With r²SCAN, we obtain for KTlMg2F6 (No. 123) an E_f of -3.32 eV atom⁻¹.

Calculations on L12 Pd3Ag (-0.75% (001) biaxial strain) with EAM (force field) yield a lowest zone-centre optic mode frequency (negative when imaginary) of 123.9 1/cm.

With r²SCAN, we obtain for Ta4Nb3V (No. 123) an elastic constant C11 of 258 GPa, an elastic constant C12 of 149 GPa, an elastic constant C13 of 136 GPa, an elastic constant C33 of 267 GPa, an elastic constant C44 of 47.7 GPa and an elastic constant C66 of 50.4 GPa.

Calculations on antiperovskite Sr3SnO (Pm-3m) (-1% biaxial strain in the (001) plane) with MACE-MPA-0 (machine-learned potential) yield a volume per atom of 27.1 Å^3/atom.

With r²SCAN, we obtain for Ta3VGe2C2 (No. 156) (remark: metallic, and in good metals electrons carry most of the heat) a K/μ of 1.99, a longitudinal sound velocity of 5.53 km s⁻¹, a S-wave velocity VS of 3.04 km s⁻¹, an average sound velocity of 3.38 km s⁻¹, a Debye temperature of 422 K and a κL,min of 1.1 W/(m·K).

With r2SCAN+rVV10, we obtain for orthorhombic AuSn4(110) deposited on cubic BaSe(100), lattice match 2 (remark: this method failed a lab check: work of separation) a work per unit area to separate the interface into two free surfaces of 0.563 J/m2.

With r²SCAN, we obtain for MgMnTeO6 (P42nm) a mean sound velocity (Debye average) of 4.95 km s⁻¹, a maximum speed of sound in any direction of 8.84 km s⁻¹, a min. single-crystal sound speed (all directions) of 2.92 km s⁻¹, a characteristic acoustic impedance of the polycrystalline material of 43.2 MRayl and a Cahill's glass limit of the phonon thermal conductivity at room temperature of 1.48 W/(m·K).

With r²SCAN, we obtain for Ba2AuN2 (No. 15) a 1D u_rms(Ba) at 0 K of 0.041 Å, a 1D u_rms(Au) at 0 K of 0.047 Å and a 1D u_rms(N) at 0 K of 0.065 Å.

Calculations on LiCoPdF6 (No. 102) with r2SCAN+U yield a Pd–F nearest-neighbor distance of 1.95 Å, a Co–F nearest-neighbor distance of 1.96 Å and a Li–F nearest-neighbor distance of 1.96 Å.

With HSE, we obtain for C10H12CoN6O6 (No. 15) a calculated Eg^dir of 3.15 eV.

Calculations on Ti2GaN (No. 194) with r²SCAN yield a minimum over directions of the phonon-limited resistivity ρ at room temperature (r2SCAN, with SOC correction if any) of 21.01 uOhm cm.

With r2SCAN shifted to the HSE06 gap, we obtain for LiCuPdO4 (Imma) an index of refraction along a at a wavelength of 589 nm of 2.70, a refractive index nb at 589 nm of 2.72 and a c-axis refractive index at 589 nm of 2.72.